Calculated properties

Compound	Space group	Case	Theory	Remark	Result
S₂Se₂SnZr	Pm, #6	two-dimensional structure, 1L	PBE+D3(BJ)	-	energy of cleavage 0.35 J/m^2
KO₆TeV	C2, #5	-	r²SCAN	without LO-TO splitting	highest phonon wavenumber at q = 0 (without LO–TO splitting) 972 cm^-1